GGA-PBEsol run on Pt3Cu (P4/mmm, No. 123) finished: room-temperature resistivity = 11 uOhm cm
PBEsol + spin-orbit coupling run on TaRh2Zn (I4/mmm) finished: room-temperature resistivity = 12 uOhm cm
r²SCAN run on LuZr3 (P-6m2, No. 187) finished: room-temperature resistivity = 80 uOhm cm
r²SCAN run on ordered Zr0.25Ti0.75Au (P4mm, No. 99) finished: room-temperature resistivity = 21 uOhm cm
GGA-PBEsol run on MnFeB2 (Amm2, No. 38) finished: room-temperature resistivity = 22 uOhm cm
r²SCAN run on La2PdCuGe4 (Amm2, No. 38) finished: room-temperature resistivity = 51 uOhm cm
r²SCAN run on TiV4B6 (Cmmm, No. 65) finished: room-temperature resistivity = 13 uOhm cm
GGA-PBEsol run on LaOsGe3 (I4mm, No. 107) finished: room-temperature resistivity = 29 uOhm cm